We ran PET-OMat-S (machine-learned potential) on tetragonal InAuSb2 (space group P-4m2, No. 115) (remark: doubtful: it relaxed to a cell whose proportions differ from the given one's by over 8%) and found that its lowest optical phonon at the zone centre (negative if imaginary) is 17.23 cm⁻¹.
We ran rVV10 on triclinic InBrCl2 (space group P1, No. 1) and found that its lowest optical phonon at the zone centre (negative if imaginary) is 57.20 cm⁻¹.
When Mn2AlPb (space group I4mm) is calculated with HSE12s (remark: doubtful: differences from other cells or methods may come from unequal k-meshes, smearings or other settings), the lowest optical phonon at the zone centre (negative if imaginary) is 70.78 cm⁻¹.
We ran SevenNet-l3i5 (machine-learned potential) on rhombohedral ordered Cd0.6Zn0.4S0.2Se0.8 (space group R3m, No. 160) and found that its lowest optical phonon at the zone centre (negative if imaginary) is 26.15 cm⁻¹.
When monoclinic Pb2MgSnTe4 (space group P2/m, No. 10) is calculated with DFT-r2SCAN, the lowest optical phonon at the zone centre (negative if imaginary) is 29.76 cm⁻¹.
We ran DFT-r2SCAN on CaPd3B (space group P4mm) (+1.5% shear strain between [001] and [110]) and found that its lowest optical phonon at the zone centre (negative if imaginary) is 110.0 cm⁻¹.
We ran DFT-PBEsol on cubic Zr3TiC (space group Pm-3m, No. 221) and found that its lowest optical phonon at the zone centre (negative if imaginary) is 147.9 cm⁻¹.
When γ′-TiCo3 is calculated with DFT-PBEsol (remark: doubtful: the run may have ended in a false, metastable or unconverged electronic or spin state), the lowest optical phonon at the zone centre (negative if imaginary) is 191.6 cm⁻¹.
We ran DFT-PBEsol on Li4Sr3SnGeN6 (space group Cm) and found that its lowest optical phonon at the zone centre (negative if imaginary) is 43.59 cm⁻¹, its mean electronic relative permittivity is 5.805 and its long-wavelength refractive index (mean over directions) is 2.409.
We ran DFT-PBEsol on triclinic CaB2SiS6 (space group P1, No. 1) and found that its lowest optical phonon at the zone centre (negative if imaginary) is 74.49 cm⁻¹, its mean electronic relative permittivity is 6.337 and its long-wavelength refractive index (mean over directions) is 2.517.
When Cu2Bi2TiO4SeS (space group Cmcm) is calculated with MACE-MPA-0 (machine-learned potential), the lowest optical phonon at the zone centre (negative if imaginary) is -146.9 cm⁻¹.
When Al2CF2 (space group P-3m1) is calculated with DFT-r2SCAN, the lowest optical phonon at the zone centre (negative if imaginary) is 97.82 cm⁻¹, the mean electronic relative permittivity is 3.363 and the long-wavelength refractive index (mean over directions) is 1.834.
We ran BLYP on tetragonal PdNiSn4 (space group P4/mmm, No. 123) and found that its lowest optical phonon at the zone centre (negative if imaginary) is 54.12 cm⁻¹.
We ran DFT-PBEsol on cubic CsPN2 (space group Fd-3m, No. 227) and found that its lowest optical phonon at the zone centre (negative if imaginary) is 141.3 cm⁻¹.
We ran DFT-PBEsol on ZrIrAgIn (space group F-43m) and found that its lowest optical phonon at the zone centre (negative if imaginary) is 80.05 cm⁻¹.
We ran DFT-PBEsol on orthorhombic ScRhPdCu (space group Pmmm, No. 47) and found that its lowest optical phonon at the zone centre (negative if imaginary) is 147.8 cm⁻¹, its electron-phonon coupling constant λ is 0.237 and its electrons' mean free path at 300 K is 8.996 nm.